At the DFT (r2SCAN) level, Ba$_{8}$AgAu$_{2}$ (C2/m, #12) shows a volume magnetization μ$_{0M}$ of 0.008 T and an electron spin polarisation at ε$_{F}$ of 9 %.